Computed values

Ba2Fe3IrAs4 (space group C222) by r2SCAN → lowest optical phonon frequency at Γ 31 1/cm, highest zone-centre vibrational wavenumber excluding the longitudinal-optical (LO) shift 272 1/cm
La2Gd2Cu2MnO10 (space group P21/c) by r2SCAN+U → lowest optical phonon frequency at Γ 43 1/cm